First-principles data

r2SCAN meta-GGA run on orthorhombic Nb2PS [Pmm2], partner: Al(001), face: (0 1 1) finished: r²SCAN adhesion energy per unit area on aluminum (001) = 3.21 J m-2